Computed values

[r²SCAN with HSE06 band edges] F2 Sr2 Te1 in I4/mmm, No. 139, V_Te defect, defect formation energy minimized over growth conditions (remark: further charges may be stable): formation energy with Fermi level in mid gap = -0.20 eV
[r²SCAN with HSE06 band edges] Hf1 O4 Ti1 in P-1, No. 2, Cl_O defect, 2i, frac. coords. 0.22 0.08 0.88, growth conditions minimizing the defect's E_form (remark: further charges may be stable): formation energy with Fermi level in mid gap = 0.55 eV
[r²SCAN with HSE06 band edges] NASICON NaSn2(PO4)3 in R-3c, No. 167, H_i defect, defect formation energy minimized over growth conditions: formation energy with Fermi level in mid gap = 0.95 eV
[r²SCAN with HSE06 band edges] zinc-blende CdS in F-43m, S on Cd's site, in the growth that favours it most (remark: further charges may be stable): formation energy with Fermi level in mid gap = 2.17 eV
[r²SCAN with HSE06 band edges] Ag1 Al2 Cu1 Se4 in I-42m, No. 121, V_Cu defect, defect formation energy minimized over growth conditions: formation energy with Fermi level in mid gap = -0.40 eV
[r²SCAN+rVV10 with HSE06 band edges] Al2 Sb6 Sr5 in Pnma, No. 62, O_Sb defect, 8d site (0.17, 0.56, 0.17), growth conditions most favorable to the defect (remark: further charges may be stable): formation energy with Fermi level in mid gap = 2.39 eV
[r²SCAN with HSE06 band edges] rutile TiO2 in P4_2/mnm, No. 136, Au_Ti defect, defect formation energy minimized over growth conditions (remark: further charges may be stable): formation energy with Fermi level in mid gap = 3.30 eV
[r²SCAN+rVV10 with HSE06 band edges] B4 MgSe, As_Se defect, defect formation energy minimized over growth conditions: formation energy with Fermi level in mid gap = 1.21 eV
[r²SCAN with HSE06 band edges] HgZnS2 in Cm, Zn vacancy, site 2a at 0.75 0 0.24, in the growth that favours it most (remark: further charges may be stable): formation energy with Fermi level in mid gap = 1.59 eV
[r²SCAN with HSE06 band edges] As4 Ga2 Mg1 Si1 in I-42m, No. 121, Si_Ga defect, defect formation energy minimized over growth conditions: formation energy with Fermi level in mid gap = 0.35 eV
[r²SCAN with HSE06 band edges] X1-La2SiO5, Cl_O defect, Wyckoff site 4e at 0.11, 0.13, 0.95, growth conditions giving the lowest defect formation energy: formation energy with Fermi level in mid gap = 1.04 eV
[r²SCAN with HSE06 band edges] K2Zn(H2P2O7)2·2H2O in P-1, No. 2, V_K defect, defect formation energy minimized over growth conditions (remark: further charges may be stable): formation energy with Fermi level in mid gap = 0.10 eV
[r²SCAN with HSE06 band edges] tetragonal MgF2, Y_Mg defect, defect formation energy minimized over growth conditions (remark: further charges may be stable): formation energy with Fermi level in mid gap = -1.11 eV
[r²SCAN with HSE06 band edges] Cl1 O3 Se1 Sm1 in Pnma, No. 62, H_i defect, chemical potential limit: equilibrium with host decomposition phases: formation energy with Fermi level in mid gap = 1.42 eV
[r²SCAN with HSE06 band edges] orthorhombic Ta3N5, H_N defect, at (0, 0.05, 0.12), Wyckoff 8f, μ_i from equilibrium with the crystal's decomposition phases (remark: further charges may be stable): formation energy with Fermi level in mid gap = 0.25 eV
[r²SCAN with HSE06 band edges] Zn2Sn2As3N in C2, Zn vacancy, in equilibrium with the phases into which the crystal would decompose (remark: further charges may be stable): formation energy with Fermi level in mid gap = 2.27 eV
[r²SCAN with HSE06 band edges] B1 Co1 Mg1 O4 in Pnma, No. 62, Be_B defect, defect formation energy minimized over growth conditions: formation energy with Fermi level in mid gap = 0.92 eV
[r²SCAN with HSE06 band edges] CuBSeS in Cc, terbium atom occupying a copper lattice site, at the chemical potential limit most favorable to the defect (remark: further charges may be stable): formation energy with Fermi level in mid gap = 4.99 eV
[r²SCAN+rVV10 with HSE06 band edges] O21 S6 Sb2 in P-1, No. 2, Te_Sb defect, 2i, frac. coords. 0.24 0.08 0.74, growth conditions minimizing the defect's E_form: formation energy with Fermi level in mid gap = 1.08 eV
[r²SCAN with HSE06 band edges] LaGaOS2 in Pbcm, Ho on La's site, in the growth that favours it most: formation energy with Fermi level in mid gap = 1.11 eV
[r²SCAN+rVV10 with HSE06 band edges] Cu1 Ge1 In1 Se4 in I-4, No. 82, V_Cu defect, defect formation energy minimized over growth conditions: formation energy with Fermi level in mid gap = 0.02 eV
[r²SCAN with HSE06 band edges] mazorite (Ba3(PO4)2), N_O defect, 18h site at (0.15, 0.85, 0.57), under the most favorable growth conditions for the defect: formation energy with Fermi level in mid gap = 1.25 eV
[r²SCAN with HSE06 band edges] B1 Bi1 O3 in P2_1/c, No. 14, O_i defect, defect formation energy minimized over growth conditions (remark: further charges may be stable): formation energy with Fermi level in mid gap = 0.04 eV
[r²SCAN+rVV10 with HSE06 band edges] Al1 Ga1 Te2 in P-6m2, No. 187, V_Te defect, most favourable growth environment for this defect, position 2i, (x, y, z) = (2/3, 1/3, 0.14) (remark: further charges may be stable): formation energy with Fermi level in mid gap = 1.91 eV